Calculated properties

Li3VTe4 in P-43m, #215 | PET-MAD-S 1.6 (machine-learned potential) | formation energy per atom: -0.76 eV/atom
YbZn11 in I41/amd | r²SCAN | Drude plasma energy ħΩ_p: 3.89 eV | rms band velocity at the Fermi level: 6.64 ×10⁵ m/s | ρλ: 23.5 ×10⁻¹⁶ Ω m² | smallest principal plasma frequency: 3.47 eV | maximum plasma frequency: 4.08 eV | resistivity–mean free path product along the best axis: 21.7 ×10⁻¹⁶ Ω m²
PtPd2In3 in P4/mmm, #123 | PBEsol | near-Fermi-level density of states (DOS, window half-width ≈ 0.2 eV): 0.369 states/eV per atom | arithmetic mean of the Voigt and Reuss shear moduli: 29.68 GPa | Young's modulus E in the Hill approximation: 83.35 GPa | elastic stiffness constant C11: 162.2 GPa | elastic stiffness constant C12: 137.2 GPa | elastic stiffness constant C13: 135.8 GPa
TiTa2Pd in P4mm, #99 | r²SCAN | unscreened Drude ħω_p: 5.16 eV | smallest principal Drude plasma energy ħω_p: 4.09 eV | lowest plasmon energy: 13.32 eV | quasi-static Q_LSPR (−ε1/ε2) at 633 nm: 0.25 | solar absorptance αs (opaque): 36 % | light transmittance τv of a 10 nm layer: 21 %
Zr2Fe3Ni4 in C2/m, #12 | r²SCAN | Zr local moment: -0.28 Bohr magnetons | Ni local moment: 0.42 Bohr magnetons
Ba2Ca2P2O in I4/mmm, #139, for T = 300 K | r²SCAN+rVV10 | frequency at which the normalised accumulated lattice thermal conductivity for 100 nm crystallites reaches 50%: 68 1/cm | frequency at which the normalised accumulated lattice thermal conductivity for 100 nm crystallites reaches 90%: 277 1/cm
SrCo2Ga2 in I4/mmm | r²SCAN | average Bader volume of Sr: 18.5 Å³ | average Bader volume of Co: 16.5 Å³ | average Bader volume of Ga: 20.2 Å³
CaYFe3NiSi4 in Pmm2, #25, non-spin-polarized | r²SCAN | formation energy per atom: -0.48 eV/atom
BaMgIn3 in I4mm | PET-OMAD-S (machine-learned potential) | formation energy per atom: -0.36 eV/atom
(001) rock-salt SrPo surface, 10.1-Å-thick slab | v2-sregTM | conduction band minimum below the vacuum level: 2.57 eV
Ca6RhGa2 in P-62m, #189 | r²SCAN | Ca 3d contribution to N(EF) in states per eV per Ca atom: 0.27 | Rh 4d contribution to N(EF) in states per eV per Rh atom: 0.047 | Ga 4s contribution to N(EF) in states per eV per Ga atom: 0.021 | Ga 4p contribution to N(EF) in states per eV per Ga atom: 0.69
MnRh2Zn in P4/mmm, #123 | r²SCAN | Mn 3d contribution to N(EF) in states per eV per Mn atom: 0.46 | Rh 4d contribution to N(EF) in states per eV per Rh atom: 0.86 | Zn 3d contribution to N(EF) in states per eV per Zn atom: 0.020
Mg2Pd3Sn in P-3m1 | r²SCAN | ρ × λ parallel to the c axis: 10.45 10⁻¹⁶ Ω m²
GaV2O5 in C2/c, #15, for T = 300 K | r²SCAN+U | median phonon group velocity (heat-carrying modes, minimum-κ direction): 1.9 km/s | median lifetime of the phonons responsible for heat conduction along the hardest heat-flow direction: 2.4 ps
Hf3Mn2Rh in P4/mmm, #123 | r²SCAN | Drude plasma energy ħΩ_p: 3.41 eV | rms band velocity at the Fermi level: 3.32 ×10⁵ m/s | ρλ: 16.1 ×10⁻¹⁶ Ω m² | smallest principal plasma frequency: 2.97 eV | maximum plasma frequency: 3.61 eV | resistivity–mean free path product along the best axis: 13.6 ×10⁻¹⁶ Ω m²
AgSbCl4 in C2/c, #15 | r²SCAN+rVV10 | volume per atom: 26.1 Å3/atom
Lu3Bi5O12 in I-43m | r²SCAN | shear modulus G: 42 GPa | Young's modulus (Y): 106 GPa
BaMg2Ge2 in I4/mmm, #139, dilute-limit Ca incorporation | r²SCAN (remark: it replaces Ba; with a chemical potential of -1.46 eV for the replaced atom) | heat of solution with respect to the pure elemental solute: -0.86 eV
BeMoN2 in P63mc | an optimally tuned hybrid (PBE-based) | tuned short-range exact-exchange mixing parameter: 8.1 % | spread of the Wannier function used for tuning: 3.19 Å²
Pnnm NiSb2(110) on P63mc MoN(10-10) | r²SCAN+rVV10 | interfacial work of separation: 2.21 J m⁻² | shortest film–substrate distance: 1.94 Å | contact potential difference Φ(NiSb2) − Φ(MoN): 0.33 eV
YFe2Ga2C in P4/mmm, #123, -1.5% equibiaxial strain in (001) | SOGGA (remark: without LO-TO splitting) | highest optical phonon frequency at Γ: 648 1/cm
C4H6PtS6 in P21/c, #14 | HSE06 | calculated lowest direct bandgap: 1.92 eV | calculated fundamental gap including spin–orbit effects: 1.86 eV | calculated Eg^dir (with SOC): 1.90 eV
Sr3PdAs4 in Immm, #71 | r²SCAN+rVV10 | elastic constant C44: 37.2 GPa | elastic constant C55: 21.3 GPa | elastic constant C66: 18.1 GPa
PtAsSe4 in C2/m, #12 | r²SCAN+rVV10 | L*: 72 | CIE 1976 a* coordinate: 0.00 | b* value: -4 | chroma (C*ab): 4